Simulation summary

PBE gives pyrite-type IrO$_2$ a cell volume (Z = 4) of 119.9 Å³.

r2SCAN+rVV10 gives Sn2P2S6 in Cmc21 a cell volume of 1021 Å³ and a number of atoms in the cell of 40.

HSE06 predicts that Pt2ZnGa2 in P-3m1 has a cell volume of 81.43 Å³ and a number of atoms in the cell of 5.

r2SCAN+rVV10 gives orthorhombic Ag$_2$SiO$_3$ in P2$_1$2$_1$2$_1$, orthorhombic a cell volume (24 atoms) of 317.0 Å³.

TM predicts that tetragonal SnSe in I4/mmm, tetragonal has a cell volume of 222.2 Å³ and a number of atoms in the cell of 8.

MACE-MPA-0 (machine-learned potential) gives Ga2PAs in P3m1 a cell volume (4 atoms) of 89.19 Å³ and a volume per atom of 22.30 Å³.

PBE predicts that monoclinic ordered Na$_{0.5}$Li$_{0.5}$Ta$_{0.5}$Nb$_{0.5}$O$_3$ in C2, monoclinic has a cell volume (20 atoms) of 267.5 Å³ and a volume per atom of 13.37 Å³.

LDA+U predicts that half-Heusler TbNiBi has a cell volume (Z = 4) of 255.3 Å³.

r2SCAN+rVV10 gives Sc2Ir2CdSb2 in P-4m2 a cell volume (7 atoms) of 135.5 Å³ and a volume per atom of 19.36 Å³.

r2SCAN predicts that hexagonal Mg$_5$Al in P$\bar{6}$2m, hexagonal has a cell volume of 127.6 Å³, a number of formula units Z of 1 and a volume per atom of 21.26 Å³.

r2SCAN predicts that monoclinic AgAsO$_3$ in C2/m, monoclinic has a cell volume (20 atoms) of 243.7 Å³ and a volume per atom of 12.18 Å³.

optB88-vdW gives Co2HfSi2 in I4/mmm a cell volume (Z = 2) of 133.5 Å³.